Simulation summary

Na4ZnAs2 (space group R-3m) by PBEsol -> unit cell volume (hexagonal axes) 558.2 Å³, number of atoms in the cell 21